C13H12N2O4 in P2_1 | DFT-HSE06 | calculated smallest direct gap: 3.86 eV | calculated E_gap with SO coupling: 3.84 eV